[Boltzmann equation in PET-MAD, on a structure that the potential relaxed and DFT didn't] MgSnB2O6 [R-3], temperature: 300: relative coherence contribution to the lattice thermal conductivity at 300 K (BTE, machine-learned potential) = 2.01 %, 4ph share of the total scattering rate of heat-carrying phonons at 300 K (phonon BTE with an ML potential) = 3.5 %, thermal-conductivity-weighted median phonon mean free path at 300 K from the BTE with a machine-learning interatomic potential = 51.2 nm, MLIP lattice thermal conductivity in the a direction at 300 K from the phonon BTE = 14.93 W m-1 K-1, MLIP-based phonon thermal conductivity in the b direction at 300 K from Boltzmann transport theory = 14.93 W m-1 K-1, lattice thermal conductivity along [001] at 300 K obtained by solving the BTE with MLIP force constants = 11.61 W m-1 K-1
[Boltzmann equation in PET-MAD, on a structure that the potential relaxed and DFT didn't] zinc metavanadate [C2/c, #15], temperature: 300: relative coherence contribution to the lattice thermal conductivity at 300 K (BTE, machine-learned potential) = 25.32 %, 4ph share of the total scattering rate of heat-carrying phonons at 300 K (phonon BTE with an ML potential) = 18.3 %, thermal-conductivity-weighted median phonon mean free path at 300 K from the BTE with a machine-learning interatomic potential = 3.9 nm, MLIP lattice thermal conductivity in the a direction at 300 K from the phonon BTE = 1.64 W m-1 K-1, MLIP-based phonon thermal conductivity in the b direction at 300 K from Boltzmann transport theory = 1.95 W m-1 K-1, lattice thermal conductivity along [001] at 300 K obtained by solving the BTE with MLIP force constants = 2.94 W m-1 K-1
[Boltzmann equation in PET-MAD, on a structure that the potential relaxed and DFT didn't] Ag4Ba3Sr3Te14 [P63/m], temperature: 300: relative coherence contribution to the lattice thermal conductivity at 300 K (BTE, machine-learned potential) = 54.97 %, 4ph share of the total scattering rate of heat-carrying phonons at 300 K (phonon BTE with an ML potential) = 10.7 %, thermal-conductivity-weighted median phonon mean free path at 300 K from the BTE with a machine-learning interatomic potential = 9.0 nm, MLIP lattice thermal conductivity in the a direction at 300 K from the phonon BTE = 0.29 W m-1 K-1, MLIP-based phonon thermal conductivity in the b direction at 300 K from Boltzmann transport theory = 0.29 W m-1 K-1, lattice thermal conductivity along [001] at 300 K obtained by solving the BTE with MLIP force constants = 0.46 W m-1 K-1
[Boltzmann equation in PET-MAD, on a structure that the potential relaxed and DFT didn't] β-tantalum oxynitride [P2_1/c, #14], temperature: 300, grain: 20: relative coherence contribution to the lattice thermal conductivity at 300 K (BTE, machine-learned potential) = 1.49 %, 4ph share of the total scattering rate of heat-carrying phonons at 300 K (phonon BTE with an ML potential) = 2.4 %, thermal-conductivity-weighted median phonon mean free path at 300 K from the BTE with a machine-learning interatomic potential = 50.8 nm, MLIP lattice thermal conductivity in the a direction at 300 K from the phonon BTE = 20.17 W m-1 K-1, MLIP-based phonon thermal conductivity in the b direction at 300 K from Boltzmann transport theory = 22.25 W m-1 K-1, lattice thermal conductivity along [001] at 300 K obtained by solving the BTE with MLIP force constants = 20.97 W m-1 K-1